Calculated properties

With r2SCAN, we obtain for NaMnTiTe4 [Pm, No. 6] (remark: the magnetic order is undecided) a magnetic moment of 4.10 μB per formula unit. Calculations on Na2BaCu2Mo3O12 [I41/acd] with r2SCAN yield a magnetic moment per formula unit of 0.00 μB. Calculations on FeRh2In [Fm-3m, No. 225] with r2SCAN yield a magnetic moment of 4.50 μB/formula unit. Calculations on Rb3CeP2Se8 [P21/c] with r2SCAN+rVV10 yield a total moment μ_tot of 0.00 μB per formula unit. With RPBE, we obtain for LaNiO2 [P4/mmm, No. 123] (remark: in its own antiferromagnetic order) a M_tot per f.u. of 0.00 μ_B. With HSE06, we obtain for Sm2CuAl [P4/mmm, No. 123] (remark: another spin order may be lower) a M_tot per f.u. of 12.42 μ_B. Calculations on Y2Co5P2 [P4/mmm, No. 123] with LDA yield a magnetic moment of 0.32 μB per formula unit. Calculations on MoCoGa [F-43m] with r2SCAN yield a total moment μ_tot of 0.00 μB per formula unit. With r2SCAN+rVV10, we obtain for AlNbSe4Br4 [P-1, No. 2] a total spin moment of 0.00 μB/formula unit. Calculations on MnAl4 [Im-3m, No. 229] with r2SCAN yield a total moment μ_tot of 0.00 μB per formula unit. Calculations on Cr4IrRhSi2 [P-4m2, No. 115] with r2SCAN (remark: doubtful; another spin order may be lower) yield a total spin moment of 2.02 μB/formula unit. Calculations on Bi3Nb3TeO14 [R3, No. 146] with r2SCAN yield a magnetic moment per formula unit of 0.00 μB.